With r2SCAN+D3(BJ), we obtain for TaMo3Se6Te2 (Cm) a density ρ of 7.488 g cm⁻³, a mean nearest-neighbor separation of 2.570 Å, an a-axis lattice constant of 27.46 Å, a lattice constant b of 3.362 Å, a c-axis lattice parameter of 5.885 Å and a β angle of the conventional unit cell of 102.1 degrees.
With r²SCAN, we obtain for Mg12 Se16 Tl1 Zn3 (I-43m) a density ρ of 3.88 g cm⁻³, a formation energy ΔE_cp relative to the most competing phases of 37 meV per atom and a cohesive energy of 3.36 eV per atom.